Computed values

(11-20) NaLa6OsI12 surface (R-3, No. 148), I termination above I by r2SCAN+rVV10 → isotropic part of the surface stress tensor (positive for tension) 0.0 N/m
SiAsSe3 (R-3, No. 148) by HSE06+D3 → formation energy per atom -0.27 eV/atom
tetragonal ZrO2 (100) with a hexagonal ZnO (11-20) overlayer, coincidence cell 2 by r2SCAN+rVV10 → work of separation per unit area 1.35 J m⁻², minimum distance across the interface d_min 1.87 Å, interface dipole potential 1.09 eV
ScHfZr3 (Cm), +1.6% biaxial strain in the (001) plane by PET-OMat-S (machine-learned potential) → lowest ω_opt(Γ) (< 0 if imaginary) 83.96 1/cm
Y4PtSe3 (I4/mmm, No. 139) by r2SCAN meta-GGA → net magnetic moment μ 0.17 μB/atom
BaMg9Al2 (I41/amd) by r2SCAN meta-GGA → average atomic basin volume of barium from Bader analysis 31.8 Å³, average atomic basin volume of magnesium from Bader analysis 15.2 Å³, average atomic basin volume of aluminum from Bader analysis 60.0 Å³
NaInO2 (R-3m, No. 166) by r2SCAN meta-GGA → calculated lowest direct bandgap 2.77 eV [experimental value: band gap 3.9 eV (powder)]
Co2Al3 (I4/mmm, No. 139) by r2SCAN meta-GGA → mass per unit volume 5.42 g/cm^3, energy above the lowest-energy combination of other phases 19 meV per atom, cohesive energy (E_coh) 4.50 eV/atom, electronic density of states at the Fermi level N(EF) 0.24 per eV per atom
(10-12) Ta5Nb2 surface (P6/mmm, No. 191) by r2SCAN meta-GGA → workfunction 3.94 eV
MgMn4Ta4Nb4O24 (P1, No. 1) by r2SCAN+U → stiffness matrix element C45 -2.0 GPa, stiffness matrix element C46 7.8 GPa, stiffness matrix element C56 2.5 GPa
SmSBr (Pmmn, No. 59) by r2SCAN+rVV10 → formation energy per atom -2.28 eV/atom
Sn4As3 (R-3m, No. 166) by r2SCAN+rVV10 → largest phonon frequency in the Brillouin zone 170 1/cm, average phonon wavenumber 109 1/cm, Debye temperature θD from the average phonon frequency 208 K, width of the largest phonon bandgap 0 1/cm, zero-point energy correction 20.2 meV per atom, cv at 298 K 0.243 kJ/(kg K)
BaMoO3 (C222_1, No. 20) by r2SCAN+U shifted to the HSE06 gap → static refractive index n(0) 2.52, optical permittivity ε_opt 6.35, index of refraction n for 589 nm light 2.35, zero-frequency electronic birefringence Δn(0) 0.295, refractive-index anisotropy at 589 nm 0.509, direct absorption onset at α = 1 μm⁻¹ 1.43 eV
Ca6AuGa5 (Cmmm, No. 65) by r2SCAN meta-GGA → unscreened plasma frequency 5.07 eV, Fermi-surface rms average of vF 7.28 ×10⁵ m/s, product of resistivity and mean free path 15.1 ×10⁻¹⁶ Ω m², lowest Drude plasma frequency 4.81 eV, largest principal plasma frequency 5.23 eV, ρλ product along the best axis 13.9 ×10⁻¹⁶ Ω m²
SrCdSi (I-4m2, No. 119), on the lattice of SrAgSi by DFT (PBEsol) → ρλ along the c-axis 40.88 10⁻¹⁶ Ω m²
Fm-3m Rb2O(110) on P42/m PdS(110) by r2SCAN+rVV10 → work of separation per unit area 1.30 J m⁻², minimum distance across the interface d_min 1.58 Å, interface dipole potential -3.43 eV
ZrTi4Co5 (P4/mmm, No. 123) by r2SCAN with spin–orbit coupling → MAE density -0.088 MJ/m³, MCA energy -0.015 meV per magnetic atom, μ₀M_spin 0.39 T
Zr6O (P-31m, No. 162) by r2SCAN meta-GGA → unscreened plasma frequency 2.79 eV, Fermi-surface rms average of vF 3.28 ×10⁵ m/s, product of resistivity and mean free path 21.7 ×10⁻¹⁶ Ω m², lowest Drude plasma frequency 2.27 eV, largest principal plasma frequency 3.62 eV, ρλ product along the best axis 13.8 ×10⁻¹⁶ Ω m²
Ir2RhPt (Pmm2) by DFT (PBEsol) (remark: without LO-TO splitting) → ω_max(Γ) 220 1/cm
CuAg3Hg2Si2S8 (P1, No. 1), at 1 GPa by DFT (PBEsol) → calculated band-gap energy 0.54 eV
film of orthorhombic Ir2Si (001) on orthorhombic Sr2Ge (001) by r2SCAN+rVV10 with HSE06 band edges (remark: this method failed a lab check: a barrier's change between two metals on one substrate) → Schottky barrier to the conduction band 0.51 eV, Schottky barrier to the valence band 0.27 eV
PbGe2Te3 (P3m1, No. 156), temperature: 900, bands: hse06, carriers: electrons, doping: 19 by perturbation theory (r2SCAN) → clamped-ion permittivity ε∞ used for AMSET transport calculations 32.6
népouite (Ni3Si2O5(OH)4) (P31m, No. 157) by r2SCAN meta-GGA → sliding barrier ΔE_slide 2.22 meV Å⁻², interlayer sliding barrier (at the harder gap if there are two) 2.22 meV Å⁻²
InGeSe (R-3m, No. 166), H in an interstitial position, in the growth that favours it most by r2SCAN+rVV10 with HSE06 band edges → formation energy ΔEf with the Fermi level at the center of the bandgap 1.72 eV